DFT results

CaPtSb [Pnma], (001) surface, ending in PtSb over Ca
functional: r2SCAN
work function: 4.40 eV

monoclinic MgSc5N6 (magnesium scandium nitride) [No. 12], (0 1 0) surface, thickness t = 4.7 Å
functional: r2SCAN+rVV10
work function: 3.85 eV